DFT results

Within GGA-PBEsol, HfO$_{6}$Sr$_{2}$Ti (Amm2) is found to have a volume of the conventional unit cell of 258.8 Å³, a number of formula units Z of 2 and a volume per atom of 12.94 Å³.
Ca$_{2}$Sb (P4/nmm) was studied in GGA-PBEsol, where its unit cell volume equals 181.9 Å³, its number of atoms in the cell equals 6 and its volume per atom equals 30.32 Å³.